At the DFT (PBEsol) level, Si-XII shows a volume of the conventional unit cell (hexagonal axes) of 427.4 Å³ and a number of atoms in the cell of 24. According to DFT (PBEsol), AgCdCO3H in P-6m2 has a volume of the conventional unit cell of 83.53 Å³ and a number of formula units Z of 1. According to DFT (PBEsol), CsCl-type AuLu has a volume of the conventional unit cell of 42.14 Å³, a number of formula units Z of 1 and a volume per atom of 21.07 Å³. According to HSE06 hybrid DFT, tetragonal Mo₂LaTlO₈ in I-4 has a volume of the conventional unit cell (24 atoms) of 372.5 Å³. At the DFT (PBE) level, B2 AlNi shows a volume of the conventional unit cell (2 atoms) of 24.20 Å³. At the PET-OMAD-S (machine-learned potential) level, Heusler AlRu₂Ta in Fm-3m shows a volume of the conventional unit cell of 229.2 Å³, a number of formula units Z of 4 and a volume per atom of 14.32 Å³. According to r2SCAN+SOC, orthorhombic ordered Ba₂Sb₀.₇₅As₀.₂₅ in Amm2 has a volume of the conventional unit cell (24 atoms) of 1018 Å³ and a volume per atom of 42.40 Å³. According to SevenNet-l3i5 (machine-learned potential), KCl has a volume of the conventional unit cell of 260.8 Å³, a number of formula units Z of 4 and a volume per atom of 32.60 Å³. At the HSE06 hybrid DFT level, Er2TeO6 in P42/mnm shows a volume of the conventional unit cell of 238.1 Å³ and a number of formula units Z of 2. At the r2SCAN meta-GGA level, Cu24Ti4OsMo3Se32 in I-42m shows a volume of the conventional unit cell of 2813 Å³ and a number of formula units Z of 2. According to PBE0, orthorhombic OF₂ in Aea2 has a volume of the conventional unit cell (Z = 4) of 245.9 Å³. At the PET-OMat-S (machine-learned potential) level, Ba4Mg5Y in P4/mmm shows a volume of the conventional unit cell of 381.0 Å³ and a number of formula units Z of 1. At the r2SCAN+rVV10 level, tetragonal SnRb₄GeSi₂ in I-4 shows a volume of the conventional unit cell of 2239 Å³ and a number of atoms in the cell of 64. At the EAM (force field) level, monoclinic PdNi₃PtZr in Cc shows a volume of the conventional unit cell (24 atoms) of 331.5 Å³. According to HSE06+D3, AlTi4N3 in P63/mmc has a volume of the conventional unit cell of 170.4 Å³ and a number of atoms in the cell of 16. According to r2SCAN meta-GGA, monoclinic AgC₂O₂ in C2/m has a volume of the conventional unit cell (20 atoms) of 267.0 Å³. According to DFT (PBEsol), Cd3Ga3Si2SbO14 in P321 has a volume of the conventional unit cell of 277.2 Å³ and a number of formula units Z of 1. At the r2SCAN meta-GGA level, monoclinic InSc₃B₂N₆ in C2 shows a volume of the conventional unit cell of 302.5 Å³ and a number of formula units Z of 2. At the r2SCAN+rVV10 level, K3CeNp2S6 in C2/m shows a volume of the conventional unit cell (24 atoms) of 655.9 Å³ and a volume per atom of 27.33 Å³. According to r2SCAN+rVV10, C3H18N3Na3O9S3 in R-3 has a volume of the conventional unit cell (hexagonal axes, 234 atoms) of 2473 Å³. According to rev-vdW-DF2, delafossite CrCuO₂ has a volume of the conventional unit cell (hexagonal axes) of 129.6 Å³ and a number of formula units Z of 3. At the DFT (PBEsol) level, Ca2PtSe in P4/mmm shows a volume of the conventional unit cell of 98.56 Å³ and a number of atoms in the cell of 4. According to PET-OMAD-S (machine-learned potential), tetragonal SnHfO₄ in I4₁/a has a volume of the conventional unit cell of 269.2 Å³ and a number of formula units Z of 4. At the PET-OMat-S (machine-learned potential) level, trigonal CaAs₂O₆ in P-31m shows a volume of the conventional unit cell (9 atoms) of 107.9 Å³.